Sr3Zn8In3 (space group Immm)
functional: r2SCAN
elastic stiffness C11: 98.7 GPa
elastic stiffness C12: 45.0 GPa
elastic stiffness C13: 15.4 GPa
elastic stiffness C22: 66.4 GPa
elastic stiffness C23: 35.7 GPa
elastic stiffness C33: 94.7 GPa